Calculated properties

| Compound | Space group | System | Theory | Result |
|---|---|---|---|---|
| Al$_{5}$Bi$_{2}$PSb$_{2}$ | R3m | +1.6% biaxial strain in the (0001) plane, other dimensions held | r²SCAN | lowest optical phonon at the zone centre (negative if imaginary) 31.43 cm⁻¹ |
| Al$_{5}$Ba$_{3}$ | P6$_{3}$/mmc | - | r²SCAN | bulk modulus 36 GPa |
| copper(II) titanate | P-1 | - | r²SCAN | rms displacement at 298 K (Cu, a) 0.072 Å; rms displacement at 298 K (Cu, b) 0.074 Å; rms displacement at 298 K (Cu, c) 0.063 Å; rms displacement at 298 K (Ti, a) 0.068 Å; rms displacement at 298 K (Ti, b) 0.066 Å; rms displacement at 298 K (Ti, c) 0.068 Å |
| AlBrTe | C2/m | - | r²SCAN+rVV10 | band centre from the valence band top (filled shells, Br 4p) -2.04 eV |